When HfZr3Sb2 (P-4m2) is calculated with r²SCAN, the bulk modulus B is 117 GPa.

When hexagonal Ag5Zn (P-6m2, No. 187) is calculated with GGA-PBEsol (remark: without LO-TO splitting), the top zone-centre optical mode is 195 1/cm.

When La at the Sr position (La(Sr)) in orthorhombic Sr2YAlTe5 (Cmc21, No. 36) (4a (0, 0.12, 0)) is calculated with r2SCAN+rVV10 with HSE06 band edges (remark: further charges may be stable), the (+/0) level relative to the valence band maximum is 1.74 eV and the donor ionization energy (+/0) is 0.03 eV.

When orthorhombic hafnium(IV) selenide (Pnma, No. 62) is calculated with r²SCAN (remark: without LO-TO splitting), the top zone-centre optical mode is 220 1/cm.

When Co(BrO4)2·6H2O (P-3m1) is calculated with r2SCAN+rVV10, the number of 2p electrons per oxygen atom in filled states is 4.8 and the O 2p-band center vs. VBM (occupied states) is -5.15 eV.

We ran r²SCAN on monoclinic Na2Lu2B2TeO10 (P21/c, No. 14) and found that its ΔE(VB1–VB2) is 0.00 eV.

We ran r²SCAN on hexagonal SrCo2Al9 (P6/mmm, No. 191) and found that its heat of formation is -0.40 eV per atom.

When vacancy-mediated B self-diffusion in orthorhombic molybdenum nickel boride (path: the easiest) is calculated with r2SCAN on a learned potential's paths, the migration energy ΔEm is 2.31 eV.

We ran r²SCAN on cubic Ag3Pb4F12 (Im-3, No. 204) and found that its Ag-site μ_spin magnitude (incl. SOC) is 0.18 μ_B and its total spin magnetic moment with spin-orbit coupling is 0.98 μB per formula unit.

When monoclinic Nb2NiBi (P21/m, No. 11) is calculated with r²SCAN, the bulk modulus B is 142 GPa.

When cubic Tb4Rh7Sb6 (Im-3m, No. 229) is calculated with r²SCAN, the EFG Vzz (Sb) is 9.86 ×10²¹ V/m², the asymmetry parameter η of the Sb EFG tensor is 0.00, the Sb quadrupolar coupling constant CQ (absolute value) is 129 MHz and the highest NQR transition frequency for Sb is 38.8 MHz.

We ran r2SCAN+rVV10 with HSE06 band edges on Sn at the In position (Sn(In)) in hexagonal indium(III) formate (P63, No. 173) and found that its E_ZPL (hole capture, initial charge -1) is 3.59 eV, its lattice reorganization energy λ (h⁺ capture, initial q = -1) is 1.51 eV, its mean energy of the phonons coupled to hole capture by a centre of charge -1 is 53 meV, its classical activation barrier to radiationless hole capture at a centre of charge -1 is 0.72 eV, its emission peak energy for radiative hole capture in charge state -1 is 2.08 eV and its 300 K emission peak width (FWHM) for capture of a VBM hole by the -1 charge state is 0.76 eV.

We ran r²SCAN on Ba2SrGe2 (Immm) and found that its solar absorptance of an opaque sample is 56 %, its luminous transmittance T_lum for a 10 nm thin film is 28 %, its hyperbolic bandwidth is 0.00 eV and its avg. Im ε_inter for λ from 800 to 2500 nm is 10.

When Cu3VS4(110) deposited on CuGaS2(110) is calculated with r2SCAN+rVV10, the work of separation per unit area is 0.843 J/m², the shortest distance across the interface is 2.18 angstrom and the dipole-induced potential shift at the interface is -0.420 eV.

We ran r2SCAN+rVV10 on rhombohedral AgInSn2Br6 (R3, No. 146) and found that its energy above the convex hull is 101 meV per atom, its cohesive energy (E_coh) is 2.84 eV per atom, its mass density is 4.72 g/cm3 and its spin-orbit-corrected formation energy per atom is -0.667 eV per atom.

When tetragonal MoCoZn (I4mm, No. 107) is calculated with r²SCAN, the avg. Im ε_inter for λ from 800 to 2500 nm is 31.

We ran r2SCAN+rVV10 on Tl2Zr(BO3)2 (R-3m) and found that its EFG Vzz (B) is 2.68 ×10²¹ V/m², its asymmetry parameter η of the B EFG tensor is 0.00, its B quadrupolar coupling constant CQ (absolute value) is 2.63 MHz, its highest NQR transition frequency for B is 1.31 MHz, its EFG Vzz (O) is -5.28 ×10²¹ V/m² and its asymmetry parameter η of the O EFG tensor is 0.93.

We ran r²SCAN on orthorhombic La2Ag4Zn3 (Fmmm, No. 69) and found that its number of 3d electrons per zinc atom in filled states is 10 and its centre of gravity of the occupied Zn 3d states with respect to the Fermi energy is -7.32 eV.

When tetragonal HfPd4Au4 (I4/mmm, No. 139) is calculated with r²SCAN, the heat of formation is -0.46 eV per atom.

We ran HSE06 with spin–orbit coupling on mobile electrons in tetragonal RbNaO (P4/nmm, No. 129) and found that its S at carrier concentration 1e+18 cm⁻³ and T = 300 K is -356 μV/K, its S at carrier concentration 1e+19 cm⁻³ and T = 300 K is -170 μV/K and its S at carrier concentration 1e+20 cm⁻³ and T = 300 K is -49 μV/K.

We ran r²SCAN on hexagonal YAu5 (P6/mmm, No. 191) and found that its volume is 20.3 Å³/atom.

We ran r2SCAN+rVV10 on Gd2O3(110) deposited on AlP(110) and found that its work of separation per unit area is 2.13 J/m², its shortest distance across the interface is 1.77 angstrom and its dipole-induced potential shift at the interface is -3.14 eV.

When hexagonal tantalum diboride is calculated with BEEF-vdW, the stiffness matrix element C33 is 444 GPa, the stiffness matrix element C44 is 212 GPa and the stiffness matrix element C66 is 227 GPa.

We ran r²SCAN on orthorhombic Sc3Rh (Immm, No. 71) and found that its absorptive part of the interband relative permittivity at 3 eV is 10 and its absorptive part of the interband relative permittivity at 5 eV is 7.6.